1T-SnSe2 (space group P-3m1); PET-OMat-S+D3(BJ) (machine-learned potential); unit cell volume: 77.12 Å³; number of formula units Z: 1; volume per atom: 25.71 Å³
C$_{25}$H$_{20}$BrNO$_3$ (space group P1); rVV10; unit cell volume: 1014 Å³; number of formula units Z: 2
CsAuClF2 (space group C2/m); DFT-r2SCAN; unit cell volume: 546.9 Å³; number of atoms in the cell: 20
Hg1 Mg1 Se10 (space group C2/m); DFT-PBEsol; unit cell volume: 584.3 Å³; number of formula units Z: 2
Cd1 Pd7 (space group Fm$\bar{3}$m); r2SCAN+SOC; unit cell volume (32 atoms): 491.4 Å³
CH$_4$N$_2$Te (space group Pnma); rVV10; unit cell volume (Z = 4): 436.4 Å³
Hg2 Te1 (space group P6/mmm); r2SCAN+rVV10; unit cell volume (Z = 1): 86.49 Å³
Cu1 Rh1 S3 Sr1 (space group P$\bar{3}$1m); DFT-r2SCAN; unit cell volume: 235.8 Å³; number of formula units Z: 2
Au2 Ge1 Ta2 (space group I4/mmm); DFT-r2SCAN; unit cell volume: 185.4 Å³; number of formula units Z: 2
Ga3 Ta1 (space group I4/mmm); DFT-r2SCAN; unit cell volume (8 atoms): 124.5 Å³; volume per atom: 15.56 Å³
Gd1 Ge2 Ru2 (space group I4/mmm); SevenNet-0 (machine-learned potential); unit cell volume: 183.2 Å³; number of formula units Z: 2
Bi1 S1 Se3 Tl2 Y1 (space group Pm); DFT-r2SCAN; unit cell volume: 232.1 Å³; number of formula units Z: 1
Hf2 Pd4 Sb4 Ti1 (space group Pm); DFT-r2SCAN; unit cell volume (Z = 1): 222.2 Å³
Hf1 Ir1 Ti1 (space group Imma); DFT-r2SCAN; unit cell volume: 206.0 Å³; number of formula units Z: 4
Fe3 Ni3 P2 (space group C2); DFT-PBE; unit cell volume: 354.2 Å³; number of atoms in the cell: 32
TiO2 (space group Fd-3m); DFT-PBE; unit cell volume (24 atoms): 591.5 Å³; volume per atom: 24.64 Å³